DFT results

ZnCS3 (R-3c, no. 167) by MACE-MPA-0 (machine-learned potential) → bulk modulus B 60 GPa
KMo2TcTe3 (P21/m, no. 11) by r2SCAN+rVV10 → crystallographic density Dx 6.51 g/cm³, formation energy with respect to competing phases 26 meV/atom, cohesive energy Ec 4.39 eV per atom, DOS at EF 0.53 per eV per atom
LiSi6As3 (Cmc21) by r2SCAN → E_f -0.1 eV per atom
Ca3SiH2 (Cmcm, no. 63) by HSE06 → magnetic moment 0.0 μ_B/atom
K2Cd(SeO4)2·2H2O (P-1) by r2SCAN+rVV10 → magnetic moment 0.0 μ_B/atom
LiMgZn3P3 (Cm, no. 8) by r2SCAN → volume per atom 18 Å³ per atom
MgZn2S2Se (P3m1, no. 156) by PBEsol → εs 9
Fe4CuAl8 (I4/mmm, no. 139), double counting: fixed, kelvin: 600 by PBEsol+DMFT at 600 K with a fixed double counting → percentage of magnetic-ion-derived states at the poorer edge of the DMFT gap Eg, reported as 0 if Eg is zero or set by a wide band 0.0 %
As2Te3 (P21/c, no. 14) by G0W0 with spin-orbit coupling → theoretical VBM–CBM gap 1.5 eV; vs experiment: band gap = 1.0 eV
GaTaO4 (I41md) by HSEsol → volume per atom 11 Å³ per atom
BaCdOTe (P63mc, no. 186) by HSEsol → magnetic moment 0.0 μ_B/atom
YPt2Pb (P63/mmc), compare: mixture by PBEsol against the same mixture → PBEsol decomposition energy ΔE_decomp (compound minus competing-phase mixture) 59 meV/atom
Sc2TiB6 (R-3m, no. 166) by PBEsol → volume per atom 9 Å³ per atom
InGaPAs (P3m1, no. 156) by PET-OMat-S (machine-learned potential) → stiffness matrix element C44 26.84 GPa, Hill-averaged Poisson ratio 0.269, polycrystalline longitudinal sound velocity 4.551 km/s, vt (polycrystal) 2.559 km/s, Debye characteristic temperature from elastic data 289.2 K
GaS (P-6m2), sheet, 3 layers by PBE+D3(BJ) → energy of cleavage 0.3 J m⁻²
pyrite-type PtBi2 (Pa-3) by PET-OMAD-S (machine-learned potential) → VRH shear modulus G 27.43 GPa, Hill-averaged Young's modulus 74.54 GPa, stiffness matrix element C11 125.6 GPa, stiffness matrix element C12 68.99 GPa, stiffness matrix element C44 26.85 GPa, Hill-averaged Poisson ratio 0.359
NaFeGe (P4/nmm) by r2SCAN → crystallographic density Dx 4.35 g/cm³, formation energy with respect to competing phases 112 meV/atom, cohesive energy Ec 3.24 eV per atom, DOS at EF 0.46 per eV per atom
rhombohedral MoS2, 2D form, 3L by optB88-vdW → energy of cleavage 0.5 J m⁻²
ordered In0.5Ga0.5Se (Cm, no. 8), 2D form, 2L by PBE+D3(BJ) → energy of cleavage 0.3 J m⁻²
NbRuSi (F-43m, no. 216) by PBEsol → volume per atom 17 Å³ per atom
delta-Ni2Al3 by EAM (force field) → volume per atom 16 Å³ per atom
HfRhBi (F-43m, no. 216) by r2SCAN+rVV10 → E_f -0.7 eV per atom
ThSiTe (P4/nmm, no. 129) by r2SCAN+rVV10 → hyperbolic bandwidth 0.31 eV, C*ab 7, CIELAB lightness 69, a* (redness/greenness) -2, b* -6, lowest principal plasma energy 1.47 eV
Hf4C3N (Pm-3m, no. 221) by LDA → electronic density of states near the Fermi level (within about 0.4 eV) 0.177 states/eV per atom, mixing enthalpy with respect to Fm-3m HfN and Fm-3m HfC -51.95 meV/atom